hafnium tantalum titanium oxide Hf2TaTiO8 in C222, #21 | DFT-PBEsol | volume of the conventional unit cell: 313.3 Å³ | number of formula units Z: 2
K2NaMoO4 in I-4 | r²SCAN+U | cell volume V (Z = 2): 277.9 Å³
LiZnSnSbO6 in Pnn2, #34 | r²SCAN+rVV10 | unit cell volume (20 atoms): 222.2 Å³
ScGe3 in P63/mmc | DFT-PBEsol | cell volume (Z = 2): 143.4 Å³
strontium zirconium hafnium oxide Sr2ZrHfO6 in P4mm, #99 | DFT-PBEsol | unit cell volume: 140.2 Å³ | number of formula units Z: 1
C2H4N2S2 in P21/c, #14 | HSE06+D3 | volume of the conventional unit cell: 250.0 Å³ | number of formula units Z: 2
AlOCl in F-43m, #216 | DFT-PBE | unit cell volume: 768.5 Å³ | number of atoms in the cell: 48
Te in P41, #76 | DFT (LDA) | unit-cell volume: 123.5 Å³ | number of atoms in the cell: 4
α-GeTe | PET-MAD-S 1.6 (machine-learned potential) | cell volume (hexagonal axes, 6 atoms): 167.1 Å³
Cd3ZnTe4 in P-43m | Stillinger-Weber (force field) | unit-cell volume: 260.1 Å³ | number of formula units Z: 1 | volume per atom: 32.52 Å³
LiGaC4N4 in P-43m, #215 | DFT (r2SCAN) | cell volume (10 atoms): 206.9 Å³
La3Sb2S in P-3m1, #164 | DFT (r2SCAN) | cell volume V: 191.3 Å³ | number of formula units Z: 1
calcium magnesium telluride CaMgTe2 in I41/amd, #141 | r²SCAN+rVV10 | unit cell volume (16 atoms): 466.6 Å³
intermetallic Ag2CuIn in P3m1, #156 | DFT-PBEsol | unit cell volume: 135.5 Å³ | number of formula units Z: 2
intermetallic TiTaMoAl in F-43m, #216 | PET-OMat-S (machine-learned potential) | cell volume V (Z = 4): 264.0 Å³ | volume per atom: 16.50 Å³
gallium nitride GaN in P63/mmc, #194 | LAK | unit-cell volume (4 atoms): 39.18 Å³
hcp Cd in P63/mmc, #194 | DFT-PBEsol | cell volume: 42.36 Å³ | number of atoms in the cell: 2
Am2CmN3 in P-3m1, #164 | DFT (r2SCAN) | unit-cell volume: 94.38 Å³ | number of atoms in the cell: 6
hcp Sc in P63/mmc, #194 | DFT (r2SCAN) | volume of the conventional unit cell (2 atoms): 49.82 Å³
Cu2ZnSnS4 in I-4 | revPBE | unit cell volume: 336.4 Å³ | number of atoms in the cell: 16
intermetallic Y3PtAu2In3 in P-62m, #189 | DFT (r2SCAN) | unit cell volume: 201.8 Å³ | number of formula units Z: 1
barium silver selenide BaAg2Se2 in C2/m, #12 | r²SCAN+rVV10 | unit cell volume: 261.0 Å³ | number of atoms in the cell: 10
zirconium selenide ZrSe3 in P21/m, #11 | SCAN+rVV10 | cell volume V: 192.5 Å³ | number of formula units Z: 2 | volume per atom: 24.06 Å³
Sr2CAs2ClBr in Cm, #8 | DFT (r2SCAN) | volume of the unit cell (Z = 2): 415.9 Å³ | volume per atom: 29.71 Å³
intermetallic Ti3Mo2Cu in P4/mmm, #123 | DFT-PBEsol | unit cell volume (6 atoms): 89.60 Å³
Fe2P-type Pt2Ge | PET-OMat-S (machine-learned potential) | volume of the unit cell: 143.1 Å³ | number of atoms in the cell: 9
Ni3Pd11Sb2 in Pmmn | DFT (r2SCAN) | unit cell volume (32 atoms): 471.4 Å³
C42F28 in P-1, #2 | HSE06+D3 | cell volume V (70 atoms): 868.6 Å³
Cd3SbBr3 in Pm-3m, #221 | DFT-PBEsol | cell volume V: 193.0 Å³ | number of atoms in the cell: 7
A15 Ti3Pd | DFT (r2SCAN) | unit cell volume (Z = 2): 129.2 Å³
tin sulfide SnS in P213, #198 | r²SCAN+rVV10 | cell volume (8 atoms): 212.4 Å³
yttrium scandium silicide YScSi in I4/mmm, #139 | MACE-MPA-0 (machine-learned potential) | unit cell volume (Z = 4): 274.3 Å³ | volume per atom: 22.86 Å³